Calculated properties

Crystal  Functional  Effective hole mass parallel to the ab plane [m_0]  Effective mass of holes in the c direction [m_0]
layered lithium chromium oxide  r²SCAN+U  3.5  4.1